{"formula": "NiAs2 on GaAs(001)", "xc": "r2SCAN with HSE06 band edges", "remark": "this method failed its lab check", "electron barrier [eV]": 0.81, "hole barrier [eV]": 0.41}